{"compound": "La6CuIn5", "space_group": "Cmmm", "method": "r2SCAN", "L*": 81, "colour parameter a*": -4, "b* value": 2, "metric chroma C*ab": 5}
{"compound": "ZnIn", "space_group": "P6_3/mmc", "method": "r2SCAN", "L*": 94, "colour parameter a*": 0.00, "b* value": 1, "metric chroma C*ab": 1}